First-principles data

## K2TaTe3O12 (R-3m)
DFT (r2SCAN) results
magnitude of C_Q(Ta): 512 MHz
highest zero-field quadrupole resonance frequency of the Ta nuclei: 110 MHz
electric field gradient (EFG) V_zz at tellurium nuclei: -9.10 ×10²¹ V/m²
EFG asymmetry parameter η at the Te site: 0.50

## PtTe2F (C2/m)
r²SCAN+rVV10 results
electron occupation of the 2p subshell per fluorine atom: 5.5
occupied F 2p band center relative to the valence band maximum: -5.29 eV

## Ti2Mo (C2/m)
DFT (r2SCAN) results
electric field gradient (EFG) V_zz at molybdenum nuclei: -1.37 ×10²¹ V/m²
EFG asymmetry parameter η at the Mo site: 0.62
magnitude of C_Q(Mo): 0.731 MHz
highest zero-field quadrupole resonance frequency of the Mo nuclei: 0.206 MHz

## NdCdAsO (P4/nmm)
PBEsol, with the gap widened to HSE06's results
remark: 4f levels left out
ε_∞ (scissor-corrected to the HSE06 gap): 9.4
static dielectric constant ε_0 with a scissor correction to the HSE06 gap: 29.3